Calculated properties

Calculations on ZnCu₃Y₃ (space group C2/m, #12) with r²SCAN yield a net magnetic moment of 0.03 μB/atom.

Calculations on Cr2AlB2 (space group Cmmm) with r²SCAN yield a net magnetic moment of 0.00 μB/atom.

Calculations on CoCdMgAs₂O₈ (space group P1, #1) (+1.6% (001) biaxial strain, out-of-plane dimension fixed) with HSE yield a net magnetic moment of 0.23 μB/atom.

With r²SCAN+rVV10, we obtain for NpIn₃La₂Te₆ (space group C2/m, #12) a net magnetic moment of 0.00 μB/atom.

Calculations on ZnCdMnNbO6 (space group P1) (spins alternating (100) planes) with HSE yield a net magnetic moment of 0.00 μB/atom.

With r²SCAN, we obtain for Sn₃Pt₂Cs (space group P3̄m1, #164) a net magnetic moment of 0.00 μB/atom.

Calculations on SnMnNa₂Br₆ (space group R3, #146) with r²SCAN yield a net magnetic moment of 0.50 μB/atom.

Calculations on Pu₂AsO₂ (space group P3̄m1, #164) with r²SCAN yield a net magnetic moment of 0.00 μB/atom.

With r²SCAN, we obtain for TiV2Ga (space group Ama2) a net magnetic moment of 0.00 μB/atom.

With r²SCAN, we obtain for Al₂Zn₂O₅ (space group R3m, #160) a net magnetic moment of 0.00 μB/atom.

With r²SCAN, we obtain for FrLiAm2O4 (space group Cmcm) a net magnetic moment of 1.50 μB/atom.

Calculations on Al₃FeSc₄ (space group P4/mmm, #123) with r²SCAN yield a net magnetic moment of 0.12 μB/atom.